Computed values

Ac2AuOP2 (C2/m, No. 12) by r2SCAN → principal EFG component Vzz at the O site 0.33 ×10²¹ V/m², magnitude of the O quadrupole coupling constant 0.203 MHz, highest pure quadrupole resonance frequency of oxygen 0.061 MHz
ThP(100) on top of Ge(100), coincidence cell 4 by r²SCAN+rVV10 (remark: this method failed a lab check: work of separation) → work of separation 1.49 J/m^2
AgAu2Y3 (P4/mmm, No. 123) by r2SCAN → C_abs/V of a small sphere in water (400–700 nm) 32 μm²/μm³, C_abs/V of a small sphere in water (700–1350 nm) 6.5 μm²/μm³
Ba2Mn2O13PSi2Ti (P-1, No. 2) by HSE06 → size of the largest magnetic moment inside any manganese atomic sphere 4.09 Bohr magnetons